Computed values

Ru5Cu3 (space group Amm2) by r²SCAN → theoretical band gap E_g 0.00 eV